Calculated properties

C₈H₈O₃ (P1̄)
functional: r²SCAN+rVV10
density-of-states mass of conduction electrons: 5.5 mₑ
effective DOS Nc (T = 300 K): 3.3e+20 cm⁻³
energy difference between the first and second conduction bands: 0.10 eV
hole effective mass: 3.2 mₑ
hole DOS effective mass: 4.5 mₑ
effective DOS Nv (T = 300 K): 2.4e+20 cm⁻³

Ca₂TiSnPN₃ (Pm), -2.4% biaxial strain in the (001) plane
functional: r2SCAN meta-GGA
average volume per atom: 14.5 Å³ per atom

ZrMoS₄ (Pmmn), +3.6% uniaxial strain along [100], other dimensions held
functional: DFT-LDA
average DOS within approximately ±0.4 eV of the Fermi level: 0.630 states/eV per atom

Sc₂MnInC (P4/mmm)
functional: r2SCAN meta-GGA
real part ε1 of the complex permittivity for 633 nm light: 4.5
imaginary part of the relative permittivity at 633 nm: 18

Sc₆Co₂Au (Immm)
functional: r2SCAN meta-GGA
magnitude of ms(Co) with SOC: 0.67 μB

ordered Ta₀.₅Nb₀.₅Ir₃ (P6̄m2)
functional: OFR2
remark: doubtful: it includes the strain energy of another functional's geometry
ΔEf: -0.67 eV atom⁻¹

IrCo₃Ag₃Cu (P4̄m2)
functional: optPBE-vdW
average DOS within approximately ±0.4 eV of the Fermi level: 1.077 states/eV per atom
electron spin polarization in an energy window around EF: -63.37 %
max. atomic spin moment ms: 1.743 μB

C₁₄H₂₄Br₃CoN₄ (P1̄)
functional: r²SCAN+rVV10
∂Eg/∂p: -21.4 meV/GPa
calculated bandgap volume deformation potential αV: 0.30 eV
calculated change in the smallest direct energy gap per unit volumetric strain: -0.29 eV
modulus of hydrostatic compression: 14.0 GPa